formula  space group  system  functional  result
Zr₄Pd₅Sb₅  I4̄  -  GGA-PBEsol  ω_log 15.4 meV; λep⟨(ħω)²⟩ 74 meV²
LiC₅  C2/m  spin-orbit: if heavy  r2SCAN meta-GGA  ω_log 89.0 meV; ξ0 (clean limit, r2SCAN + any SOC correction) 744 nm; relative spread of the superconducting gap over the Fermi surface (r2SCAN, with any SOC correction) 15 %; electron–phonon coupling constant times mean square phonon energy (r2SCAN, including any spin–orbit correction) 6739 meV²